Calculated properties

In13Ga3Sb22 (P3m1) was studied in r²SCAN+rVV10, where its formation energy per atom equals -0.1 eV/atom.

Within DFT (r2SCAN), ZrCu2Ga2 (I4/mmm) is found to have a formation energy per atom of -0.4 eV/atom.

Within DFT (PBEsol), HfCu (P4/nmm) is found to have a formation energy per atom of -0.2 eV/atom.

LiAgIn2I4 (P2/m) was studied in r²SCAN+rVV10, where its formation energy per atom equals -0.6 eV/atom.

Within r²SCAN+rVV10, PtS2Cl2 (C2/m) is found to have a formation energy per atom of -0.5 eV/atom.

Within hybrid DFT (HSE06), Sc4Au3 (R-3m) (remark: doubtful: it includes the strain energy of another functional's geometry) is found to have a formation energy per atom of -0.7 eV/atom.

Within hybrid DFT (HSE06), Na2In2SiS6 (Cc) is found to have a formation energy per atom of -1.0 eV/atom.

Within DFT (r2SCAN), Y2Au3InAl4 (P-4m2) is found to have a formation energy per atom of -0.7 eV/atom.

lithium terbium tetraphosphate (C2/c) was studied in DFT (r2SCAN), where its formation energy per atom equals -2.7 eV/atom.

Fe3Se4S2 (Pm) was studied in DFT (r2SCAN), where its formation energy per atom equals -0.3 eV/atom.

HgCr2Se4 (Fd-3m) was studied in r²SCAN, corrected for spin-orbit coupling, where its formation energy per atom equals -0.7 eV/atom.

Mn5B2Ga (I4/mcm) was studied in DFT (LDA) (remark: doubtful: it includes the strain energy of another functional's geometry), where its formation energy per atom equals -0.2 eV/atom.

VCoIrSi3 (R3m) (1 + 1 superlattice) was studied in RPA@r²SCAN, where its formation energy per atom equals -0.4 eV/atom.

Within r²SCAN+rVV10, C19H17N3 (P-1) is found to have a formation energy per atom of 0.0 eV/atom.

rock-salt LaSb (Fm-3m) was studied in r²SCAN, corrected for spin-orbit coupling, where its formation energy per atom equals -1.5 eV/atom. Measurements on it find a formation enthalpy of -70.8 kcal/mol (NaCl type).

SrPd2P4 (I4/mmm) was studied in WC, where its formation energy per atom equals -0.7 eV/atom.